First-principles data

Calculations on BaAu4Si (Cmcm) with r²SCAN yield a CIE L* of 81, a redness (a*) of 1, a color parameter b* of 6 and a CIE 1976 a,b chroma of 6.
With r²SCAN, we obtain for the Ti-Fe-Co compound TiFe₂Co₅ (I4/mmm, #139) a CIE L* of 79, a redness (a*) of 0.00, a color parameter b* of -4 and a CIE 1976 a,b chroma of 4.
With r²SCAN, we obtain for YCu2P2 (P-3m1) a CIE L* of 62, a redness (a*) of -1, a color parameter b* of 0.00 and a CIE 1976 a,b chroma of 1.
Calculations on the Mg-Nb-Rh compound Mg₂NbRh₂ (Cmmm, #65) with r²SCAN yield a CIE L* of 81, a redness (a*) of 4, a color parameter b* of 0.00 and a CIE 1976 a,b chroma of 4.
Calculations on the sodium manganese fluoride Na₃Mn₄F₁₂ (Im3̄, #204) with r2SCAN+U yield a CIE L* of 7, a redness (a*) of -3, a color parameter b* of -11 and a CIE 1976 a,b chroma of 12.
Calculations on the Sr-Rh-Zn compound SrRhZn₄ (Pmma, #51) with r²SCAN yield a CIE L* of 82, a redness (a*) of 0.00, a color parameter b* of 10 and a CIE 1976 a,b chroma of 10.
Calculations on the Y-Mg-Pt compound YMgPt₆ (P4/mmm, #123) with r²SCAN yield a CIE L* of 80, a redness (a*) of -4, a color parameter b* of -8 and a CIE 1976 a,b chroma of 9.
With r²SCAN, we obtain for the Ti-Pt-Zn-Al compound TiPtZnAl (F4̄3m, #216) a CIE L* of 74, a redness (a*) of 2, a color parameter b* of 9 and a CIE 1976 a,b chroma of 9.
Calculations on La₂Rh₃GeSi₄ (P4̄m2, #115) with r²SCAN yield a CIE L* of 74, a redness (a*) of 3, a color parameter b* of 1 and a CIE 1976 a,b chroma of 3.
Calculations on the Sc-Rh-Al compound Sc₂Rh₃Al (P4/mmm, #123) with r²SCAN yield a CIE L* of 74, a redness (a*) of 0.00, a color parameter b* of 14 and a CIE 1976 a,b chroma of 14.
Calculations on TaPd2Se3 (P21/m) with r2SCAN+rVV10 yield a CIE L* of 68, a redness (a*) of 0.00, a color parameter b* of -2 and a CIE 1976 a,b chroma of 2.
Calculations on BaSbBr (P2₁/m, #11) with r2SCAN+rVV10 yield a CIE L* of 71, a redness (a*) of 1, a color parameter b* of 13 and a CIE 1976 a,b chroma of 13.
Calculations on the Zr-Nb-Ir compound Zr₃Nb₂Ir₃ (P6₃/mcm, #193) with r²SCAN yield a CIE L* of 79, a redness (a*) of -1, a color parameter b* of 2 and a CIE 1976 a,b chroma of 2.
Calculations on the V-Ru-Ir compound VRuIr (Cmcm, #63) with r²SCAN yield a CIE L* of 84, a redness (a*) of 1, a color parameter b* of -2 and a CIE 1976 a,b chroma of 3.
Calculations on La2Pt8As (Amm2) with r²SCAN yield a CIE L* of 80, a redness (a*) of 2, a color parameter b* of 4 and a CIE 1976 a,b chroma of 5.
With r²SCAN, we obtain for the yttrium silver germanide Y₆Ag₅Ge (Cmmm, #65) a CIE L* of 72, a redness (a*) of 2, a color parameter b* of 7 and a CIE 1976 a,b chroma of 8.
With r²SCAN, we obtain for Y₆As₅F (C2/m, #12) a CIE L* of 63, a redness (a*) of -4, a color parameter b* of 0.00 and a CIE 1976 a,b chroma of 4.
Calculations on the Sr-Ag-Au compound Sr₄Ag₂Au₅ (P2/m, #10) with r²SCAN yield a CIE L* of 77, a redness (a*) of -3, a color parameter b* of 1 and a CIE 1976 a,b chroma of 3.
Calculations on the calcium silver germanide Ca₂Ag₃Ge₂ (C2/m, #12) with r²SCAN yield a CIE L* of 79, a redness (a*) of -1, a color parameter b* of 2 and a CIE 1976 a,b chroma of 3.
Calculations on the Ag-Au-Sn compound Ag₂Au₈Sn (C2/m, #12) with r²SCAN yield a CIE L* of 89, a redness (a*) of 1, a color parameter b* of 16 and a CIE 1976 a,b chroma of 16.
Calculations on CaMg2 (Fd-3m) with r²SCAN yield a CIE L* of 92, a redness (a*) of -3, a color parameter b* of 19 and a CIE 1976 a,b chroma of 19.
Calculations on UFeGa (P-62m) with r²SCAN yield a CIE L* of 81, a redness (a*) of 0.00, a color parameter b* of 4 and a CIE 1976 a,b chroma of 4.
Calculations on PdSbTe (P213) with r²SCAN yield a CIE L* of 77, a redness (a*) of 2, a color parameter b* of -7 and a CIE 1976 a,b chroma of 7.
With r²SCAN, we obtain for ordered Sr₀.₅Ca₀.₅Pt₄B (P6/mmm, #191) a CIE L* of 80, a redness (a*) of 0.00, a color parameter b* of 6 and a CIE 1976 a,b chroma of 6.
With r²SCAN, we obtain for the Ti-Ta-V-Rh compound TiTaVRh (P4mm, #99) a CIE L* of 79, a redness (a*) of 0.00, a color parameter b* of 6 and a CIE 1976 a,b chroma of 6.
With r²SCAN, we obtain for La3Ni2Ru2P4 (P-3m1) a CIE L* of 71, a redness (a*) of -1, a color parameter b* of -1 and a CIE 1976 a,b chroma of 1.
Calculations on MoAgZn2 (P4/mmm) with r²SCAN yield a CIE L* of 79, a redness (a*) of -1, a color parameter b* of 0.00 and a CIE 1976 a,b chroma of 1.
With r²SCAN, we obtain for Ca2Pd3Ge2 (C2/m) a CIE L* of 75, a redness (a*) of 3, a color parameter b* of 6 and a CIE 1976 a,b chroma of 7.
With r²SCAN, we obtain for Ta4GeC2N (P-6m2) a CIE L* of 79, a redness (a*) of -2, a color parameter b* of 4 and a CIE 1976 a,b chroma of 5.
With r2SCAN+rVV10, we obtain for the tin bismuth antimonide SnBiSb (P3m1, #156) a CIE L* of 97, a redness (a*) of 0.00, a color parameter b* of 0.00 and a CIE 1976 a,b chroma of 0.00.
Calculations on ordered In₀.₅Ga₀.₅Sn₃ (P4/mmm, #123) with r²SCAN yield a CIE L* of 95, a redness (a*) of -1, a color parameter b* of -1 and a CIE 1976 a,b chroma of 1.
Calculations on SrLa3Ru (Cmmm) with r²SCAN yield a CIE L* of 78, a redness (a*) of -1, a color parameter b* of 2 and a CIE 1976 a,b chroma of 2.